Calculated properties

TlMnP₃O₉ (#62) by r2SCAN+U -> first-neighbor distance r(P–O) 1.47 Å, first-neighbor distance r(Mn–O) 2.11 Å, first-neighbor distance r(Tl–O) 2.79 Å
V₅WRu₄ (#123) by r2SCAN -> first-neighbor distance r(V–Ru) 2.59 Å, first-neighbor distance r(V–W) 2.61 Å
CaGeP (#129) by r2SCAN -> first-neighbor distance r(Ge–P) 2.25 Å, first-neighbor distance r(Ca–P) 2.88 Å
SrPd₄CuSn₂ (#166) by r2SCAN -> first-neighbor distance r(Pd–Cu) 2.51 Å, first-neighbor distance r(Pd–Sn) 2.65 Å, first-neighbor distance r(Sr–Pd) 3.27 Å
BaCaAu4 (P6/mmm) by r2SCAN -> minimum Au–Au interatomic distance 2.75 Å, first-neighbor distance r(Ca–Au) 3.19 Å, first-neighbor distance r(Ba–Au) 3.56 Å
Cs₂RbAlSb₂ (#72) by r2SCAN+rVV10 -> first-neighbor distance r(Al–Sb) 2.76 Å, first-neighbor distance r(Rb–Sb) 3.59 Å, first-neighbor distance r(Cs–Sb) 3.72 Å
PtRuO₄ (#65) by r2SCAN -> first-neighbor distance r(Ru–O) 1.96 Å, first-neighbor distance r(Pt–O) 1.99 Å
C₁₂H₁₅NO₆ (#4) by r2SCAN+rVV10 -> first-neighbor distance r(H–O) 1.01 Å, first-neighbor distance r(H–N) 1.02 Å, first-neighbor distance r(C–H) 1.08 Å, first-neighbor distance r(C–O) 1.21 Å, minimum O–O interatomic distance 1.45 Å